First-principles data

Formula & Symmetry & Functional & Result \\
\hline
tetragonal Ga₆Sr & #123 & DFT-r2SCAN & average Bader volume of Sr 18.9 Å3; average Bader volume of Ga 21.2 Å3 \\
tetragonal CuRh₂Hf₃ & #123 & DFT-r2SCAN & average Bader volume of Hf 13.9 Å3; average Bader volume of Rh 21.4 Å3; average Bader volume of Cu 17.8 Å3 \\